Calculated properties

Cu2Y3 [P6_3/m] / PET-OMat-S (machine-learned potential) / cell volume V (10 atoms): 239.5 Å³
cubic O3Y2 [Ia-3] / MACE-MPA-0 (machine-learned potential) / cell volume V: 1226 Å³ / number of atoms in the cell: 80